According to r2SCAN+rVV10, NbOICl2 (C2) has an energy above hull of 0.0 meV/atom, a cohesive energy of 4.46 eV/atom, a density of 3.96 g/cm³ and a formation energy with spin-orbit coupling of -1.721 eV/atom.